Calculated properties

At the r2SCAN level, CoP3 [Im-3] shows a rms displacement along one axis at 298 K (Co) of 0.049 Å and a rms displacement along one axis at 298 K (P) of 0.058 Å. According to r2SCAN, Zn2GeF8 [C2/m, No. 12] has a rms displacement along one axis at 298 K (Zn) of 0.095 Å, a rms displacement along one axis at 298 K (Ge) of 0.081 Å and a rms displacement along one axis at 298 K (F) of 0.111 Å.